At the MACE-MPA-0 (machine-learned potential) level, Ba2ScAuO4 (space group P4/mmm) (remark: without LO-TO splitting) shows a top optical phonon of 605 cm-1.
According to SevenNet-0 (machine-learned potential), BaGa2Sn3 (space group P6/mmm) (remark: without LO-TO splitting) has a top optical phonon of 116 cm-1.
At the DFT (r2SCAN) level, VFeRhPt (space group Pmmm) (ε = +1% along [001], all other strain components zero) (remark: doubtful; without LO-TO splitting) shows a top optical phonon of 215 cm-1.
At the DFT (PBEsol) level, CrIr2 (space group C2/m) (remark: without LO-TO splitting) shows a top optical phonon of 306 cm-1.
At the PET-OMat-S (machine-learned potential) level, Co3Cu (space group P6_3/mmc) (remark: without LO-TO splitting) shows a top optical phonon of 276 cm-1.
At the DFT (r2SCAN) level, CaSn2O4 (space group Imma) (remark: without LO-TO splitting) shows a top optical phonon of 606 cm-1.
According to hybrid DFT (HSE06), Ca2IrZnC (space group P4/mmm) (remark: without LO-TO splitting) has a top optical phonon of 760 cm-1.
At the DFT (PBEsol) level, WRh (space group Pmma) (remark: without LO-TO splitting) shows a top optical phonon of 224 cm-1.
At the DFT (PBEsol) level, SrAu4As4 (space group I4/m) (remark: without LO-TO splitting) shows a top optical phonon of 215 cm-1.
At the hybrid DFT (HSE06) level, In4PNSb2 (space group Amm2) (remark: without LO-TO splitting) shows a top optical phonon of 427 cm-1.
According to r²SCAN+U, Ga2Cr4O9 (space group P-3c1) (remark: without LO-TO splitting) has a top optical phonon of 713 cm-1.
According to MACE-MPA-0 (machine-learned potential), CdSiPBi (space group I2_12_12_1) (remark: doubtful: it relaxed to a cell whose proportions differ from the given one's by over 8%; without LO-TO splitting) has a top optical phonon of 373 cm-1.
According to PET-OMat-S (machine-learned potential), TiNH (space group F-43m) (remark: without LO-TO splitting) has a top optical phonon of 1118 cm-1.
According to hybrid DFT (HSE06), ordered NbGa0.5Al1.5 (space group R-3m) (3 GPa) (remark: without LO-TO splitting) has a top optical phonon of 555 cm-1.
At the DFT (PBEsol) level, Nb5Ga (space group Cmmm) (remark: without LO-TO splitting) shows a top optical phonon of 242 cm-1.
According to DFT (r2SCAN), Sr2Zn2Sb2O (space group P6_3/mmc) (remark: without LO-TO splitting) has a top optical phonon of 560 cm-1.
According to MACE-MPA-0 (machine-learned potential), Mo2CrNbN4 (space group P-3m1) (remark: without LO-TO splitting) has a top optical phonon of 582 cm-1.
According to DFT (PBEsol), In5GaAs2Sb4 (space group P3m1) (remark: without LO-TO splitting) has a top optical phonon of 237 cm-1.
At the DFT (r2SCAN) level, Sc2CrS4 (space group C2/m) (remark: without LO-TO splitting) shows a top optical phonon of 343 cm-1.
According to PET-OMAD-S (machine-learned potential), ordered Ga0.5Al0.5As (space group P3m1) (remark: without LO-TO splitting) has a top optical phonon of 348 cm-1.
According to DFT (PBEsol), beta-tellurium(VI) oxide (2 GPa) (remark: without LO-TO splitting) has a top optical phonon of 806 cm-1.
At the r²SCAN+U level, lithium nickel phosphate (LiNiPO4) (space group Cmcm) (remark: without LO-TO splitting) shows a top optical phonon of 1147 cm-1.
According to r²SCAN+rVV10, rubidium tetrachloroaurate(III) (RbAuCl4) (space group C2/c) (remark: without LO-TO splitting) has a top optical phonon of 354 cm-1.
According to PET-MAD-S 1.6 (machine-learned potential), ZrSn2 (space group I4/mcm) (remark: doubtful; without LO-TO splitting) has a top optical phonon of 222 cm-1.
According to DFT (r2SCAN), uranyl dichloride (UO2Cl2) (space group Pnma) (remark: without LO-TO splitting) has a top optical phonon of 962 cm-1.
According to MACE-MPA-0 (machine-learned potential), Ca3Ag (space group P-6m2) (remark: without LO-TO splitting) has a top optical phonon of 146 cm-1.
At the EAM (force field) level, Co2Pd7 (space group P-31m) (remark: without LO-TO splitting) shows a top optical phonon of 224 cm-1.
According to DFT (PBEsol), ordered Mg0.5Zn0.5O (space group P-4m2) (1.5 GPa) (remark: without LO-TO splitting) has a top optical phonon of 548 cm-1.
According to PET-OMat-S+D3(BJ) (machine-learned potential), C10F8 (space group P21/c) (remark: without LO-TO splitting) has a top optical phonon of 1605 cm-1.
According to DFT (r2SCAN), Cu2HfTe3 (space group C2/m) (remark: without LO-TO splitting) has a top optical phonon of 207 cm-1.
At the DFT (r2SCAN) level, V5Ni (space group Cmmm) (remark: without LO-TO splitting) shows a top optical phonon of 306 cm-1.
According to DFT (PBEsol), CZGeSe (Cu2ZnGeSe4) (space group I-4) (remark: without LO-TO splitting) has a top optical phonon of 252 cm-1.